Computed values

[DFT (r2SCAN)] ZrSiC2 (No. 6): cell volume V = 252.5 Å³, number of atoms in the cell = 20, volume per atom = 12.63 Å³
[DFT (LDA)] SnPtSSe3 (Pm) (remark: doubtful: it relaxed to a cell whose proportions differ from the given one's by over 8%): unit cell volume (6 atoms) = 126.5 Å³
[DFT (r2SCAN)] GeSi (No. 166): cell volume V (hexagonal axes) = 256.1 Å³, number of formula units Z = 6, volume per atom = 21.34 Å³
[r²SCAN+D3(BJ)] 3R-tungsten disulphide (No. 160): unit-cell volume (hexagonal axes) = 161.6 Å³, number of formula units Z = 3
[DFT (r2SCAN)] CsK3ZnO3 (No. 9): volume of the conventional unit cell (Z = 4) = 694.7 Å³
[DFT (PBEsol)] AgHg2AlS4 (No. 121): cell volume V = 366.8 Å³, number of formula units Z = 2
[DFT (r2SCAN)] Ba2CrN3 (No. 2): unit cell volume = 215.5 Å³, number of formula units Z = 2, volume per atom = 17.96 Å³
[PET-OMAD-S+D3(BJ) (machine-learned potential)] wurtzite ZnTe (P63mc): unit cell volume (Z = 2) = 107.9 Å³
[PET-MAD-S 1.6 (machine-learned potential)] Ti2WCu6 (No. 191): cell volume V (Z = 1) = 116.7 Å³
[SOGGA11] HfIrCu4 (No. 216): volume of the conventional unit cell (Z = 4) = 337.1 Å³
[r²SCAN+rVV10] Ca4HfAs4 (No. 19): volume of the unit cell = 906.8 Å³, number of formula units Z = 4, volume per atom = 25.19 Å³
[DFT (PBEsol)] Ca2Pt5AuAl4 (No. 65): unit-cell volume (24 atoms) = 424.1 Å³
[optB88-vdW] MgGa2 (P6/mmm): unit cell volume = 56.71 Å³, number of atoms in the cell = 3
[DFT (r2SCAN)] Bi4B6O15 (No. 15): unit cell volume (100 atoms) = 1031 Å³, volume per atom = 10.31 Å³
[DFT (PBEsol)] Mg4Sn3GeN8 (No. 1): volume of the conventional unit cell = 214.0 Å³, number of formula units Z = 1
[PET-MAD-S 1.6 (machine-learned potential)] Ge4Sn3Si3C6 (No. 8): cell volume V = 484.6 Å³, number of atoms in the cell = 32
[DFT (PBEsol)] TaCoCuAl (P4mm): unit cell volume = 52.06 Å³, number of formula units Z = 1
[PW91] Ni6As2P (No. 174): unit cell volume (9 atoms) = 110.5 Å³
[DFT (r2SCAN)] Ag5Ga4Sn (No. 12): unit cell volume (Z = 2) = 364.6 Å³, volume per atom = 18.23 Å³
[MACE-MPA-0+D3(BJ) (machine-learned potential)] Y2ZnSnN4 (Pm): unit cell volume = 126.0 Å³, number of atoms in the cell = 8
[r²SCAN+rVV10] TiS2I2 (No. 12): conventional cell volume (20 atoms) = 577.2 Å³, volume per atom = 28.86 Å³
[DFT (PBEsol)] wurtzite GaP (P63mc): unit cell volume = 80.44 Å³, number of atoms in the cell = 4
[DFT (r2SCAN)] LuRh3B2 (P6/mmm): cell volume V (Z = 1) = 77.16 Å³
[BEEF-vdW] PbAt2 (No. 36): unit cell volume = 616.6 Å³, number of atoms in the cell = 12
[DFT (PBEsol)] In2GaAlSe6 (R3): conventional cell volume (hexagonal axes) = 693.6 Å³, number of formula units Z = 3
[PBE+D3(BJ)] WS3 (tungsten trisulphide) (No. 113): unit cell volume (16 atoms) = 479.2 Å³, volume per atom = 29.95 Å³
[DFT (PBEsol)] Hg2Cd3S2Te3 (No. 160): cell volume (hexagonal axes) = 912.1 Å³, number of formula units Z = 3
[DFT (r2SCAN)] BaHf2F11 (No. 72): cell volume (Z = 4) = 991.2 Å³
[rigid-ion Morse (force field)] Ba2ZrSnO6 (No. 225): cell volume V = 575.8 Å³, number of formula units Z = 4, volume per atom = 14.40 Å³
[DFT (PBEsol)] rock salt barium telluride (No. 225): unit cell volume (8 atoms) = 338.4 Å³
[optB86b-vdW] theta-tantalum mononitride: volume of the conventional unit cell = 21.65 Å³, number of formula units Z = 1
[DFT (PBEsol)] BaSr3SSe3 (No. 47): cell volume V = 242.6 Å³, number of formula units Z = 1